| Crystal | Symmetry | Functional | Remark | Total spin moment per formula unit [μB] |
|---|---|---|---|---|
| orthorhombic CoHg$_{2}$F$_{6}$ | Pnnm | DFT (r2SCAN) | another spin order may be lower | 3.02 |